DFT results

compound & symmetry & functional & remark & reciprocal of the direction-averaged inverse hole effective mass [mₑ] \\
\hline
Ba2AgSbO6 & I4/m & AM05 & doubtful & 3.204 \\
cesium platinum antimonide Cs2PtSb2 & Cmcm & PBEsol & doubtful & 0.451 \\
sodium indium chloride NaIn2Cl3 & Immm & PBEsol & doubtful & 0.642 \\
Ag6BiPS6 & R3 & PBEsol+D3(BJ) & - & 0.428 \\